DFT results

| Compound | Space group | System | Functional | Calculated gap at face [eV] |
|---|---|---|---|---|
| NiPSe₃ | C2/m | (001)-oriented surface, outermost layer 3 Se, subsurface P | r2SCAN+rVV10 | 1.22 |